Calculated properties

[r2SCAN meta-GGA] EuAu2Ge2 [I4/mmm, No. 139]: states at the Fermi level = 0.44 per eV per atom
[r2SCAN with HSE06 band edges] Ag2MgGeO4 [I-4, No. 82], V_Ge defect (remark: further charges may be stable): transition level above valence band (+2/+1) = 0.27 eV, transition level below conduction band (+2/+1) = 1.71 eV
[DFT (PBEsol)] BeHgSnSe4 [I-4]: elastic Debye temperature = 200.4 K
[r2SCAN meta-GGA] ordered Ge0.75Si0.25O2 [I-42m, No. 121]: bulk modulus = 66 GPa